DFT results

In2Te2S (I41md), electrons / r2SCAN with spin–orbit coupling / thermoelectric power at 300 K and a carrier density of 1e+18 cm⁻³: -431 μV/K / thermoelectric power at 300 K and a carrier density of 1e+19 cm⁻³: -266 μV/K / thermoelectric power at 300 K and a carrier density of 1e+20 cm⁻³: -160 μV/K / thermoelectric power at 300 K and a carrier density of 1e+21 cm⁻³: -55 μV/K
double perovskite Ca2AlNbO6, free carriers (electrons) / r2SCAN with spin–orbit coupling / thermoelectric power at 300 K and a carrier density of 1e+18 cm⁻³: -619 μV/K / thermoelectric power at 300 K and a carrier density of 1e+19 cm⁻³: -423 μV/K / thermoelectric power at 300 K and a carrier density of 1e+20 cm⁻³: -245 μV/K / thermoelectric power at 300 K and a carrier density of 1e+21 cm⁻³: -124 μV/K